Computed values

We ran the Wannier-Mott model (on r2SCAN's masses and permittivity) on Ac2MgHfS6 in P21/c, #14 (remark: by the Wannier-Mott model) and found that its calculated binding energy of the exciton associated with the optical gap is 0.13 eV.